DFT results

LDA run on CdZnSe2 (P3m1) finished: volume of the unit cell = 96.65 Å³, number of formula units Z = 1, volume per atom = 24.16 Å³